Computed values

Within DFT (r2SCAN), half-Heusler TiPtGe (space group F-43m, #216) (-0.75% uniaxial strain along [110]) is found to have a calculated smallest valence-to-conduction band gap at the same k-point of 1.953 eV.

Au<sub>2</sub>CdP<sub>8</sub> (space group P2<sub>1</sub>/c, #14) was studied in DFT (r2SCAN), where its bulk modulus B<sub>0</sub> equals 74 GPa.

Ca<sub>2</sub>Sc<sub>2</sub>CBi<sub>2</sub> (space group I4/mmm, #139) was studied in DFT (r2SCAN), where its density of electronic states at ε<sub>F</sub> equals 0.028 per eV per atom.

Within hybrid DFT (HSE06), Sr<sub>3</sub>Al<sub>2</sub>As<sub>4</sub> (space group Pnnm, #58) is found to have a calculated minimum direct energy gap of 1.30 eV and a bandgap calculated with spin–orbit coupling (SOC) of 1.27 eV.

Within DFT (r2SCAN), Ba<sub>2</sub>MoO<sub>5</sub> (space group I4mm, #107) is found to have an average Bader volume of Ba of 25.3 Å^3, an average Bader volume of Mo of 9.9 Å^3 and an average Bader volume of O of 16.4 Å^3.

Within r2SCAN+U, BaDyFe4O7 (space group P1) (remark: 4f levels left out) is found to have a ΔE<sub>hull</sub> of 50 meV per atom, a density of 5.85 g/cc and a non-4f contribution to the total magnetic moment of 1 μB per formula unit.

Within DFT (r2SCAN), K<sub>3</sub>(HF)<sub>2</sub>(HSO<sub>4</sub>)(SO<sub>4</sub>) (space group C2, #5) (remark: without LO-TO splitting) is found to have a maximum zone-center phonon frequency (no LO-TO splitting) of 2873 1/cm.

Within HSE06+SOC, electrons in SiAs4Te7 (space group P-3m1) is found to have a thermopower at 900 K for a doping level of 1e+20 cm⁻³ of -171 μV/K.